DFT results

DFT (r2SCAN) predicts that Zn2SiO4 (zinc silicate) (space group I-42m, tetragonal) (remark: signs depend on the cell's orientation) has a bare electronic contribution to r41 of 0.04 pm/V and a bare electronic contribution to r63 of 0.04 pm/V.